Simulation summary

| formula | space group | theory | nearest-neighbour bond length d(Be–F) [Å] | nearest-neighbour bond length d(La–F) [Å] | nearest-neighbour bond length d(Rb–F) [Å] |
|---|---|---|---|---|---|
| RbLaBe2F8 | R-3, No. 148 | DFT-r2SCAN | 1.47 | 2.36 | 2.99 |